Computed values

formula	symmetry	case	functional	result
Cs2AgPdI5	P4/mmm	-	r²SCAN+rVV10, averaged at 300 K	average effective mass of holes 0.35 mₑ
intermetallic CuWAl6	P4/mmm	cell parameters taken from TiWAl6	DFT (r2SCAN)	DOS near EF (about ±0.2 eV) 0.508 states/eV per atom